Computed values

triclinic AlNaSi3O8 [P-1, #2], T/K = 300 by r²SCAN => frequency below which phonons contribute 90% of κ_L 555 cm^-1
cubic KF [Fm-3m, #225], T/K = 300 by r²SCAN => frequency below which phonons contribute 50% of κ_L 91 cm^-1, frequency below which phonons contribute 90% of κ_L 153 cm^-1
tetragonal ordered CuGa0.5Al0.5Se2 [I-4, #82], T/K = 300 by r²SCAN => frequency below which phonons contribute 50% of κ_L 29 cm^-1, frequency below which phonons contribute 90% of κ_L 62 cm^-1
KCr3Se3 [P63/m], at 300 K by r²SCAN => frequency below which phonons contribute 50% of κ_L 55 cm^-1, frequency below which phonons contribute 90% of κ_L 142 cm^-1
monoclinic ZrSeS2 [P2_1/m, #11], T/K = 300 by r2SCAN+rVV10 => frequency below which phonons contribute 50% of κ_L 58 cm^-1, frequency below which phonons contribute 90% of κ_L 151 cm^-1
triclinic FeZnP2O7 [P-1, #2], T/K = 300 by r2SCAN+U => frequency below which phonons contribute 50% of κ_L 77 cm^-1, frequency below which phonons contribute 90% of κ_L 242 cm^-1
MgMnTi2O6 [R3], at 300 K by r2SCAN+U => frequency below which phonons contribute 50% of κ_L 79 cm^-1, frequency below which phonons contribute 90% of κ_L 201 cm^-1
Ba5As3O12Cl apatite, T/K = 300 by r²SCAN => frequency below which phonons contribute 50% of κ_L 31 cm^-1, frequency below which phonons contribute 90% of κ_L 94 cm^-1
cubic Na3CoC2O6Cl [Fd-3, #203], T/K = 300 by r2SCAN+U => frequency below which phonons contribute 50% of κ_L 48 cm^-1, frequency below which phonons contribute 90% of κ_L 136 cm^-1
Zr2Se3S3 [Pm], at 300 K by r2SCAN+rVV10 => frequency below which phonons contribute 50% of κ_L 48 cm^-1, frequency below which phonons contribute 90% of κ_L 125 cm^-1
orthorhombic SiTe [Cmc2_1, #36], T/K = 300 by r2SCAN+rVV10 => frequency below which phonons contribute 50% of κ_L 58 cm^-1, frequency below which phonons contribute 90% of κ_L 213 cm^-1
rhombohedral PdNiO3 [R-3, #148], T/K = 600 by r2SCAN+U => frequency below which phonons contribute 50% of κ_L 92 cm^-1, frequency below which phonons contribute 90% of κ_L 180 cm^-1
high-temperature monoclinic BiPO4, T/K = 300 by r²SCAN => frequency below which phonons contribute 50% of κ_L 49 cm^-1, frequency below which phonons contribute 90% of κ_L 253 cm^-1
rhombohedral ordered Ca2Ge0.5Si0.5 [R-3m, #166], T/K = 600 by r²SCAN => frequency below which phonons contribute 50% of κ_L 71 cm^-1, frequency below which phonons contribute 90% of κ_L 164 cm^-1
tetragonal GaInZnTe4 [I-4, #82], T/K = 600 by r2SCAN+rVV10 => frequency below which phonons contribute 50% of κ_L 30 cm^-1, frequency below which phonons contribute 90% of κ_L 62 cm^-1
monoclinic NaCs2AsO4 [P2_1/m, #11], T/K = 300 by r²SCAN => frequency below which phonons contribute 50% of κ_L 30 cm^-1, frequency below which phonons contribute 90% of κ_L 97 cm^-1